DFT results

At the r²SCAN with HSE06 band edges level, zinc-blende CdS in F-43m shows a p type limit above valence band of -0.05 eV and a n type limit below conduction band of -0.96 eV. At the r²SCAN with HSE06 band edges level, Mg3O4Zn in P-43m (remark: only lower bounds) shows a p type limit above valence band of 0.27 eV and a n type limit below conduction band of -1.09 eV.